First-principles data

r2SCAN gives Mg3O6W (space group No. 148) an rms vibrational amplitude of magnesium in the c direction at 298 K of 0.078 Å, a Mg RMS displacement ⊥ c at 298 K of 0.078 Å, an rms vibrational amplitude of tungsten in the c direction at 298 K of 0.062 Å, a W RMS displacement ⊥ c at 298 K of 0.060 Å, an rms vibrational amplitude of oxygen in the c direction at 298 K of 0.080 Å and an O RMS displacement ⊥ c at 298 K of 0.078 Å.

r2SCAN predicts that BaMg9In2 (space group I41/amd) has a Drude plasma frequency of 2.98 eV, a Fermi-surface rms average of vF of 4.16 ×10⁵ m/s, a λ × ρ0 of 25.5 ×10⁻¹⁶ Ω m², a min. plasma freq. of 2.58 eV, a maximum plasma energy ħω_p of 3.64 eV and a figure of merit ρλ along the optimal transport axis of 18.5 ×10⁻¹⁶ Ω m².

r2SCAN gives Ca2Ga9Ir3 (space group No. 15) an Ir–Ga nearest-neighbor distance of 2.56 Å and a Ca–Ga nearest-neighbor distance of 3.03 Å.

HSE06 gives N on C's site next to P on C's site in 4H-SiC (space group P63mc) a complex binding energy ((N_{C}–P_{C})²⁺ from N_{C}⁺ + P_{C}⁺, isolated defects minus complex) of -0.44 eV, a complex binding energy ((N_{C}–P_{C})⁺ from N_{C}⁺ + P_{C}⁺ + e⁻, isolated defects minus complex) of 0.04 eV and a complex binding energy ((N_{C}–P_{C})⁰ from N_{C}⁺ + P_{C}⁺ + 2 e⁻, isolated defects minus complex) of 0.50 eV.

PET-MAD-S 1.6 (machine-learned potential) predicts that BrCl5Cs2Sn2 (space group No. 8) has a formation energy per atom of -1.61 eV atom⁻¹.

r2SCAN+rVV10 gives a neutral missing titanium atom (8-fold site) in AlInNi2Pd2Ti2 (space group No. 115) (32-atom cell, chemical potentials of the pure elements) an energy of formation of 2.31 eV.

r2SCAN gives CaPd3 (space group I4/mmm) an ε2 at 0.5 eV excluding the intraband (Drude) term of 25, an ε2 at 0.75 eV excluding the intraband (Drude) term of 23, an ε2 at 1 eV excluding the intraband (Drude) term of 26, an ε2 at 1.25 eV excluding the intraband (Drude) term of 28, an ε2 at 1.5 eV excluding the intraband (Drude) term of 21 and an ε2 at 2 eV excluding the intraband (Drude) term of 19.

r2SCAN+rVV10 gives AlSe2Y4 (space group No. 63) a cell volume per atom of 26.2 Å³/atom.

r2SCAN+rVV10 gives HgC2NH8Br3 (space group No. 11) an E_hull of 30 meV per atom, a crystal binding energy relative to isolated atoms of 3.34 eV atom⁻¹, a theoretical density of 3.78 g/cc and an E_form (SOC) of -0.403 eV atom⁻¹.

r2SCAN predicts that Mg5PPd6 (space group No. 65) has an ε2 at 3 eV excluding the intraband (Drude) term of 8.2 and an ε2 at 5 eV excluding the intraband (Drude) term of 5.7.

r2SCAN predicts that Yb2IrGe2 (space group C2/m) has a σ_abs/V for a small spherical nanoparticle in water at λ = 400–700 nm of 17 μm²/μm³ and a σ_abs/V for a small spherical nanoparticle in water at λ = 700–1350 nm of 6.4 μm²/μm³.

r2SCAN shifted to the HSE06 gap predicts that O7SbSc3 (space group No. 63) has an energy at which direct absorption first reaches 1 per micrometre of 5.66 eV, a theoretical offset of the absorption onset above the band gap of 0.52 eV, an energy at which direct absorption first reaches 10 per micrometre of 5.96 eV, an α_direct at λ = 589 nm of 0.00 per μm and an ideal solar cell efficiency for a 0.5 μm thick absorber with direct absorption only of 0.0 %.

r2SCAN predicts that AgCa2CoN (space group No. 123) has a bulk modulus of 75 GPa.

r2SCAN gives CaMnRhSi2 (space group No. 119) a magnetic moment of 0.55 Bohr magnetons per atom.

r2SCAN predicts that Co3Mg2Sn (space group No. 166) has a Drude plasma frequency of 4.16 eV, a Fermi-surface rms average of vF of 5.63 ×10⁵ m/s, a λ × ρ0 of 19.4 ×10⁻¹⁶ Ω m², a min. plasma freq. of 4.15 eV, a maximum plasma energy ħω_p of 4.17 eV and a figure of merit ρλ along the optimal transport axis of 18.8 ×10⁻¹⁶ Ω m².

rev-vdW-DF2 predicts that Co4NNi4 (space group No. 139) (+2.4% uniaxial deformation along [001]) has a D(E) averaged from about 0.2 eV below to about 0.2 eV above EF of 1.449 states/eV per atom, a spin polarization near the Fermi level of -60.64 % and a largest atomic spin magnetic moment of 1.202 μB.